Simulation summary

Crystal; Space group; Case; Functional; Electronic specific-heat coefficient γ [mJ/(mol K²)]
IrCoRhAl4; Amm2, orthorhombic; -; PBEsol+DMFT; 7.672
Nb2SSeTe2; P3m1; -; PBEsol+DMFT; 21.690
Rh2CoPtAl4; R-3m, rhombohedral; +2% biaxial strain in the (0001) plane; PBEsol+DMFT; 31.976
Mg3RhCd2; P4/mmm, tetragonal; -; PBEsol+DMFT; 3.996